La3Zn2Ga2 [C2/m] | r²SCAN | unit cell volume (Z = 2): 352.7 Å³
Cd3Be2O5 [P2_1/c] | r²SCAN | unit cell volume (80 atoms): 855.2 Å³